DFT results

1. SrNiP6 (#12): PET-OMat-S (machine-learned potential) (remark: without LO-TO splitting) top zone-centre optical mode 454 cm-1
2. PdAg2Te (#63): DFT (PBEsol) (remark: without LO-TO splitting) top zone-centre optical mode 223 cm-1
3. B4NP2As (#6): PET-MAD-S 1.6 (machine-learned potential) (remark: without LO-TO splitting) top zone-centre optical mode 904 cm-1
4. Pt2AlCrO8 (#71): r2SCAN meta-GGA (remark: without LO-TO splitting) top zone-centre optical mode 774 cm-1
5. In2Al5Sb7 (#160): DFT (PBEsol) (remark: without LO-TO splitting) top zone-centre optical mode 322 cm-1
6. PtAu2 (#12), uniaxial [100] strain of -1.2%: CHGNet 0.3.0 (machine-learned potential) (remark: without LO-TO splitting) top zone-centre optical mode 115 cm-1
7. AuAsO3 (#12): r2SCAN meta-GGA (remark: without LO-TO splitting) top zone-centre optical mode 749 cm-1
8. Nb5Mo (Cmmm): DFT (PBEsol) (remark: without LO-TO splitting) top zone-centre optical mode 236 cm-1